When Nb4ZnGaC2 (P-6m2) is calculated with DFT-r2SCAN, the interband ε2 (0.5 eV) is 46, the interband ε2 (0.75 eV) is 34, the interband ε2 (1 eV) is 37, the interband ε2 (1.25 eV) is 34, the interband ε2 (1.5 eV) is 27 and the interband ε2 (2 eV) is 15.